Simulation summary

Ti4InAlC2 (P-6m2) | SCAN | unit cell volume 115.1 Å³ | number of atoms in the cell 8
calcium iron niobium oxide (Ca2FeNbO6) (P4/mmm) | PBEsol | unit cell volume 115.5 Å³ | number of formula units Z 1
tin lead silicide (Sn2PbSi5) (Cm) | LDA | unit cell volume 390.7 Å³ | number of formula units Z 2
intermetallic Pt5InAl (P4/mmm) | r2SCAN | unit cell volume 113.8 Å³ | number of atoms in the cell 7 | volume per atom 16.26 Å³
monoclinic hafnium(IV) oxide | PBE | unit cell volume (12 atoms) 140.0 Å³ | volume per atom 11.67 Å³
intermetallic RuCo3Ni2 (Amm2) | PBEsol | unit cell volume 131.1 Å³ | number of formula units Z 2
ErP (erbium monophosphide) (Fm-3m) | PBEsol | unit cell volume (8 atoms) 170.1 Å³ | volume per atom 21.26 Å³
intermetallic TiAgZnAl (Pmmm) | BLYP | unit cell volume 68.03 Å³ | number of atoms in the cell 4